First-principles data

Within LDA, Ge₂Al₂Te₅ in P-3m1, No. 164 (under biaxial strain of +2.4% in the (0001) plane) is found to have an energy relative to the unstrained cell of 8.871 meV/atom and a mean in-plane stress, positive in tension of 2.249 GPa.